Calculated properties

| Compound | Space group | Case | Method | Remark | Result |
|---|---|---|---|---|---|
| HfZr2NiPd3As4 | Pm | - | r²SCAN | - | Hf 5d electron count per atom (filled states) 3.1; EF-referenced center of mass of the occupied Hf 5d partial DOS -3.26 eV; Zr 4d electron count per atom (filled states) 3.0; EF-referenced center of mass of the occupied Zr 4d partial DOS -2.98 eV; Ni 3d electron count per atom (filled states) 8.9; EF-referenced center of mass of the occupied Ni 3d partial DOS -2.06 eV |
| LaOI(001) slab | P4/nmm, #129 | outermost layer I, subsurface La, from the bulk band edges | HSE | - | CBM depth below vacuum 2.55 eV |
| Ba3As4(101) slab | Fdd2, #43 | outermost layer 2 As, subsurface 3 Ba | r2SCAN+rVV10 | - | E_vac − EF 3.61 eV |
| WZrSiGe | Pmm2, #25 | - | PET-OMAD-S (machine-learned potential) | - | average volume per atom 16.7 Å^3/atom |
| MoRu4Al3 | P4/mmm, #123 | neutral aluminum-on-ruthenium antisite defect, 32-atom supercell, referenced to the pure elements | HSE | doubtful: it includes the strain energy of another functional's geometry | E_f 1.14 eV |
| MgZr2Pt | P4mm, #99 | - | HSE | doubtful: it includes the strain energy of another functional's geometry | formation energy -0.60 eV/atom |
| PdCrO4 | C2/c | - | r²SCAN | - | CBM effective mass 4.50 m0 |
| CsCl-type CeHg | Pm-3m | - | r²SCAN | - | largest local spin moment inside an integration sphere 1.24 μB |
| BaNb5O8 | P4/m, #83 | - | r2SCAN+DMFT at 600 K | - | smaller of the magnetic-ion shares of the valence and conduction band edge states in DMFT, taken as 0 when no gap exists or a wide band sets it 0.00 % |
| InSnCl3 | R3c, #161 | - | r2SCAN+rVV10 | - | E_hull 56 meV per atom; cohesive energy (E_coh) 3.12 eV/atom; theoretical density 3.82 g/cc; formation energy per atom including spin-orbit coupling -1.104 eV/atom |
| GdBi2O4Cl | P4/mmm | - | r2SCAN shifted to the HSE06 gap | - | refractive index in the long-wavelength limit 2.20; high-frequency dielectric constant 4.84; refractive index at 589 nm 2.27; Δn(λ → ∞) 0.089; birefringence Δn at 589 nm 0.088; lowest photon energy with direct absorption coefficient α_dir ≥ 1 μm⁻¹ 3.18 eV |
| Cu(O2)F3 | P2/m, #10 | - | r2SCAN+rVV10 | - | elastic constant C11 215 GPa; elastic constant C12 19.3 GPa; elastic constant C13 12.2 GPa; elastic constant C22 132 GPa; elastic constant C23 14.8 GPa; elastic constant C33 27.0 GPa |
| FeMn2Si2 | Immm, #71 | - | GGA-PBEsol | - | polycrystalline longitudinal elastic wave velocity vl 6.666 km s⁻¹; transverse elastic wave velocity in the polycrystal 3.618 km s⁻¹; θD from elastic constants 526.8 K |
| CuGa0.125B0.875S2 | I-42d | random alloy | r²SCAN | - | ΔE_mix 16.5 meV per atom; enthalpic interaction parameter 0.603 eV per shared site; theoretical density 4.15 g/cc; volume expansion relative to Vegard's rule 0.0 % |
| Ag5AuF6 | C2/m, #12 | valence-band holes | r2SCAN + spin-orbit coupling | The undoped crystal's own electrons and holes change the coefficient by 10 μV/K or more up to 10¹⁸ per cm³ at 600 K and up to 10²⁰ at 900 K, and the second set's often at heavier doping and lower temperature too. Those values, of which some even have their sign reversed, hang on the gap, and on giving electrons and holes the same relaxation time. r2SCAN usually makes a gap too narrow. HSE06 gives these bands a gap of 1.76 eV | absolute Seebeck coefficient S(T = 900 K) at doping level N = 1e+18 cm⁻³ -225 μV K⁻¹; absolute Seebeck coefficient S(T = 900 K) at doping level N = 1e+19 cm⁻³ 70 μV K⁻¹; absolute Seebeck coefficient S(T = 900 K) at doping level N = 1e+20 cm⁻³ 400 μV K⁻¹; absolute Seebeck coefficient S(T = 900 K) at doping level N = 1e+21 cm⁻³ 221 μV K⁻¹ |
| KMoSbO5 | P2_1/c, #14 | - | r²SCAN | - | r2SCAN band gap without spin-orbit coupling 3.67 eV |
| Ca5Ga4Sn | P4/mmm, #123 | - | r²SCAN | - | unit cell dimension a 3.664 Å; lattice constant c 18.67 Å; theoretical density 3.962 g/cc; nearest-neighbor distance averaged over all atoms 3.160 Å |
| rhombohedral BiAlO3 | R3c, #161 | +0.8% (11-20) biaxial strain | GGA-PBEsol | without LO-TO splitting | top zone-centre optical mode 710 cm-1 |
| LiAg3Ru2O6 | C2/m, #12 | temp. 600 K | r²SCAN | - | median mean free path of heat carriers 18 nm; median phonon group velocity (heat-carrying modes) 2.9 km s⁻¹; median phonon lifetime (heat-carrying modes) 7.0 ps |
| Sc3SnSe2 | Immm, #71 | - | r²SCAN | - | average volume per atom 22.2 Å^3/atom |
| Ga2Al4N3As3 | Cm, #8 | under uniaxial strain of -0.8% in the [100] direction | GGA-PBEsol | - | lowest zone-centre optic mode frequency (negative when imaginary) 43.42 cm-1 |
| GdAsO | Amm2, #38 | - | r²SCAN | the magnetic order is undecided | total magnetic moment per atom 0.00 μB/atom |
| Ba3CoC4 | C2/m | - | r²SCAN | - | density of states at the Fermi level 0.34 per eV per atom |
| K3YAc2O6 | C2/m, #12 | - | r²SCAN | - | electron mass 13° off the [101] direction 0.45 m0; electron mass parallel to the b-axis 0.47 m0; electron mass 12° off the [10−1] direction 0.48 m0 |
| Zn2B2O5 | P-1 | - | HSE | - | computed smallest direct band-gap energy Eg,dir 5.78 eV; computed Eg^SOC 5.76 eV |
| CuMgScTe3 | P2_1/m, #11 | - | r2SCAN+rVV10 | - | nearest-neighbour spacing d(Cu–Cu) 2.61 Å; minimum Cu–Te interatomic distance 2.61 Å; minimum Sc–Te interatomic distance 2.88 Å; minimum Mg–Te interatomic distance 2.99 Å |
| Nb2Te3(010) slab | P2_1/m, #11 | film thickness 8.9 Å | GGA-PBEsol | - | DOS near EF (about ±0.2 eV) 0.563 states/eV per atom |
| SrNi(SeO4)2 | R-3, #148 | temp. 300 K | r2SCAN+U | - | ω at 50% κph accumulation 56 cm-1; ω at 90% κph accumulation 213 cm-1 |
| TiIr2Ga | I4/mmm, #139 | - | r²SCAN | - | DOS near EF (about ±0.2 eV) 0.238 states/eV per atom; avg. Fermi velocity vF 7.697 10⁵ m/s |
| Pd3CuGa2 | Ibam | - | r²SCAN | - | computed electronic band gap 0.00 eV |
| Mo(110) in contact with N-terminated Ta2N(0001) (ε-Fe2N structure) | - | - | r2SCAN+rVV10 | - | interfacial work of separation 4.08 J m-2; interfacial work of adhesion (bounded above by 2γ of the metal) 4.08 J m-2; wetting angle 77.8 deg; interfacial separation 1.31 Å |
| a-Si22.7Al17.1O38.5N21.7 | - | - | r²SCAN | a learned potential made the glass | energy of formation -2.245 eV/atom |